Simulation summary

Sr2InIrO6 [C2/m] was studied in DFT (r2SCAN) (remark: has imaginary modes), where its largest imaginary phonon frequency equals -63 cm⁻¹.
3R-silver nickelate was studied in r2SCAN+U (remark: has imaginary modes), where its largest imaginary phonon frequency equals -64 cm⁻¹.
Within DFT (r2SCAN), CsHSi2O5 [Pnma] (remark: has imaginary modes) is found to have a largest imaginary phonon frequency of -553 cm⁻¹ and a high-frequency edge of the phonon DOS of 1403 cm⁻¹.
tetragonal Rb2TeI6 [P4/mnc] was studied in r2SCAN+rVV10 (remark: has imaginary modes), where its largest imaginary phonon frequency equals -9 cm⁻¹, its high-frequency edge of the phonon DOS equals 178 cm⁻¹ and its highest LO phonon frequency at Γ equals 177 cm⁻¹.